r2SCAN meta-GGA run on Al₅Ni₈Mn₇ (P4/mmm) finished: unit cell volume (20 atoms) = 249.6 Å³, volume per atom = 12.48 Å³
r2SCAN meta-GGA run on NbTi₂Sb (P4/mmm) finished: conventional cell volume = 72.48 Å³, number of formula units Z = 1, volume per atom = 18.12 Å³
r2SCAN meta-GGA run on ordered In₁.₅Al₀.₅NSb (Cmm2) finished: volume of the conventional unit cell (16 atoms) = 355.0 Å³
DFT (PBE) run on C15 CaNi2 (Fd-3m) finished: unit cell volume (24 atoms) = 373.5 Å³
r2SCAN+rVV10 run on Zn₄B₆O₁₂S (I-43m) finished: cell volume V = 440.2 Å³, number of formula units Z = 2
PET-OMat-S (machine-learned potential) run on body-centered cubic tantalum metal finished: unit-cell volume (2 atoms) = 36.50 Å³, volume per atom = 18.25 Å³
r2SCAN meta-GGA run on In₈CuAg₃ (C222) finished: unit cell volume = 520.4 Å³, number of formula units Z = 2
HSE06 hybrid DFT run on AlHfZrC (P-3m1) finished: unit cell volume (Z = 2) = 135.3 Å³
PET-OMAD-S (machine-learned potential) run on ScNa₃Cl₆ (P2₁/c) finished: volume of the conventional unit cell = 466.3 Å³, number of atoms in the cell = 20, volume per atom = 23.32 Å³
PET-OMAD-S+D3(BJ) (machine-learned potential) run on Ga₄In₂Te₅Se (Cm) finished: cell volume V = 678.7 Å³, number of atoms in the cell = 24
r2SCAN meta-GGA run on GaPtLu (Pnma) finished: cell volume = 222.5 Å³, number of atoms in the cell = 12
r2SCAN+D4 run on Cd₂HgCl₆ (P-1) finished: conventional cell volume (9 atoms) = 231.0 Å³
DFT (PBEsol) run on ordered In₀.₅Ga₀.₂₅Al₀.₂₅P (Pmm2) finished: unit cell volume = 181.8 Å³, number of atoms in the cell = 8, volume per atom = 22.72 Å³
DFT (PBEsol) run on NiPdAg2O4 (P2/m) finished: cell volume V (8 atoms) = 98.99 Å³, volume per atom = 12.37 Å³
DFT (PBEsol) run on Nb₂V (I4/mmm) finished: cell volume V = 96.14 Å³, number of formula units Z = 2, volume per atom = 16.02 Å³
r2SCAN meta-GGA run on ordered TiGa₀.₂₅Al₀.₇₅ (Pmmm) finished: conventional cell volume (8 atoms) = 127.3 Å³
r2SCAN meta-GGA run on cubic indium(III) nitride finished: unit-cell volume (8 atoms) = 125.3 Å³
DFT (PBEsol) run on Mn6PtAl (Pm-3) finished: cell volume V = 91.58 Å³, number of formula units Z = 1
PET-OMAD-S (machine-learned potential) run on Hf3Pd2Al3 (P-62m) finished: unit cell volume (Z = 1) = 143.4 Å³
DFT (PBEsol) run on Zn₂Zr₃Sc₂ (R3m) finished: unit cell volume (hexagonal axes) = 420.4 Å³, number of atoms in the cell = 21
r2SCAN+rVV10 run on B1 rubidium chloride finished: unit cell volume (8 atoms) = 281.2 Å³
OFR2 run on Ir₆RuHf (P4/mmm) finished: unit cell volume (8 atoms) = 116.8 Å³
HSE06 hybrid DFT run on ZnAg₂SiTe₃S (Cm) finished: unit-cell volume (Z = 2) = 442.6 Å³, volume per atom = 27.66 Å³
DFT (PBEsol) run on AuIn₂Sb₃ (P-3m1) finished: conventional cell volume = 155.9 Å³, number of formula units Z = 1, volume per atom = 25.99 Å³